Simulation summary

crystal & theory & remark & result \\
\hline
Cu$_{6}$Sn$_{5}$ with 5 of 12 Cu atoms replaced by Pd & r²SCAN & - & volume change on formation from the elements -6.35 %; formation energy relative to the pure elements -0.286 eV/atom; energy above the convex hull of competing phases 0.00023 eV/atom \\
Cu9In4 & r²SCAN & - & volume change on formation from the elements -9.65 %; formation energy relative to the pure elements -28.5 kJ/mol; energy above the convex hull of competing phases 18 kJ/mol; E-modulus 141 GPa; B 120 GPa; elastic shear modulus 54 GPa \\
stoichiometric PtSn$_{2}$ & r²SCAN & - & volume change on formation from the elements -3.36 %; formation energy relative to the pure elements -151.17 kJ/mol; energy above the convex hull of competing phases -6.78 kJ/mol; E-modulus 82.400 GPa; B 106.1 GPa; elastic shear modulus 30.1 GPa \\
Ag3Sn with Au on 4 of 18 Ag sites & r²SCAN & - & volume change on formation from the elements -5.27 %; formation energy relative to the pure elements -0.0412 eV/atom; energy above the convex hull of competing phases 0.034 eV/atom \\
AuGa$_{2}$ with 3 of 7 Au atoms replaced by Cu & r²SCAN & - & volume change on formation from the elements -1.30 %; formation energy relative to the pure elements -0.169 eV/atom; energy above the convex hull of competing phases -0.0063 eV/atom \\
Au$_{3}$In co-doped with Fe (4 of 18 Au sites) and Pb (2 of 6 In sites) & r²SCAN & it fails the test of stability & volume change on formation from the elements -1.07 %; formation energy relative to the pure elements -0.0225 eV/atom; energy above the convex hull of competing phases 0.087 eV/atom \\
stoichiometric Ni$_{3}$Sn$_{4}$ & r²SCAN & - & volume change on formation from the elements -12.5 %; formation energy relative to the pure elements -165.2 kJ/mol; energy above the convex hull of competing phases -7.7 kJ/mol \\